Crystal	Symmetry	Method	Remark	Result
Pt$_{2}$SbTe	R3m, rhombohedral	r2SCAN+rVV10	-	number of electrons in occupied 5s states per Te atom 1.9; Te 5s-band center vs. E$_{F}$ (occupied states) -11.90 eV; number of electrons in occupied 5p states per Te atom 4.0; Te 5p-band center vs. E$_{F}$ (occupied states) -3.88 eV
LiLaSb	P4/nmm, tetragonal	optB88-vdW	-	volume per atom 25.9 Å^3/atom
Sc$_{2}$RuNi	P4/mmm, tetragonal	PBEsol	-	lowest zone-center optical phonon frequency (negative if imaginary) 143.7 cm⁻¹
Cd$_{2}$OTe	I$\bar{4}$2d, tetragonal	r2SCAN shifted to the HSE06 gap	-	long-wavelength refractive index 2.86; high-frequency dielectric constant 8.16; real refractive index (589 nm) 2.89; long-wavelength birefringence 0.199; 589 nm birefringence 0.289; direct absorption edge (α = 1 μm⁻¹) 0.64 eV
Ba$_{2}$Pt$_{4}$CuAs$_{3}$	P$\bar{4}$m2, tetragonal	r2SCAN	-	ħω_p 3.95 eV; RMS Fermi velocity 5.17 ×10⁵ m/s; ρ·λ 16.9 ×10⁻¹⁶ Ω m²; minimum plasma frequency 3.10 eV; largest principal plasma frequency 4.31 eV; figure of merit ρλ along the optimal transport axis 14.0 ×10⁻¹⁶ Ω m²
VFeCo$_{6}$	P$\bar{6}$m2, hexagonal	rVV10	doubtful	average DOS within approximately ±0.2 eV of the Fermi level 1.223 states/eV per atom; spin polarization near the Fermi level -40.28 %; largest atomic spin magnetic moment 2.250 Bohr magnetons
Ir$_{2}$NiSn	P4/mmm, tetragonal	optB88-vdW	-	ΔH$_{f}$ 0.04 eV per atom
NdDyCr2O8	F222	HSE06	4f levels left out	theoretical minimum vertical gap between the valence and conduction bands 2.29 eV